Computed values

Task: estimate the r²SCAN result for ZrAu2 intermetallic (I4/mmm, #139).
Answer: volume of the unit cell (6 atoms) 112.5 Å³ and volume per atom 18.75 Å³

Q: What does r²SCAN give for InAl2PSb2 (P3m1)?
A: The volume of the unit cell is 168.5 Å³ and the number of formula units Z is 1.

Q: What does MACE-MPA-0 (machine-learned potential) give for AgCuSn8 intermetallic (C222, #21)?
A: The volume of the unit cell (20 atoms) is 510.5 Å³.

Q: What does HSE06 give for the cesium aluminum bromide Cs2AlBr5 (P4/mmm, #123)?
A: The volume of the unit cell is 318.6 Å³ and the number of formula units Z is 1.

Q: What does r²SCAN+D3(BJ) give for cesium hexafluorostannate(IV) (Fm-3m, #225)?
A: The volume of the unit cell is 745.0 Å³, the number of formula units Z is 4 and the volume per atom is 20.70 Å³.

Task: estimate the HSE03 result for Ba4Hg3Ga intermetallic (Pmm2, #25).
Answer: volume of the unit cell 306.1 Å³ and number of atoms in the cell 8

Task: estimate the PBEsol result for Ba4H4IBr3 (I4mm).
Answer: volume of the unit cell 601.2 Å³ and number of atoms in the cell 24

Task: estimate the PET-OMat-S (machine-learned potential) result for fct FePt.
Answer: volume of the unit cell 27.97 Å³ and number of atoms in the cell 2